Simulation summary

NiCuPt in No. 74 (at 4.5 GPa) was studied in r2SCAN meta-GGA, where its density of states within about 0.2 eV of the Fermi level equals 0.867 states/eV per atom, its spin polarisation near the Fermi level equals -70.78 % and its largest spin moment on one atom equals 0.684 μB.
Within DFT (PBEsol), ZrAgGa2 in No. 123 (at 4.5 GPa) is found to have a density of states within about 0.2 eV of the Fermi level of 0.344 states/eV per atom and a mean Fermi velocity of 6.394 10⁵ m/s.
a (100)-oriented Sc4SbTe3 surface in No. 139 (14.5 Å film) was studied in DFT (PBEsol), where its density of states within about 0.2 eV of the Fermi level equals 0.610 states/eV per atom.
Cu4P in No. 87 (on the lattice of Cu4As) was studied in PBEsol+D3(BJ), where its density of states within about 0.2 eV of the Fermi level equals 0.318 states/eV per atom.
Co2Pd2Ni3 in No. 44 was studied in r2SCAN meta-GGA, where its density of states within about 0.2 eV of the Fermi level equals 0.903 states/eV per atom, its spin polarisation near the Fermi level equals -71.73 % and its largest spin moment on one atom equals 2.117 μB.
Within PBEsol+U, GdCuMnGe2 in No. 119 (-1.2% biaxial strain in the (100) plane) is found to have a density of states within about 0.2 eV of the Fermi level of 0.514 states/eV per atom, a spin polarisation near the Fermi level of -27.33 % and a largest spin moment on one atom of 6.957 μB.
Sc3CoPt2 in No. 123 (+1.5% biaxial strain in the (001) plane, other dimensions held) was studied in SCAN, where its density of states within about 0.2 eV of the Fermi level equals 0.388 states/eV per atom.
YPt2B2C in No. 139 (-1% uniaxial strain along [001]) was studied in mBEEF, where its density of states within about 0.2 eV of the Fermi level equals 0.319 states/eV per atom.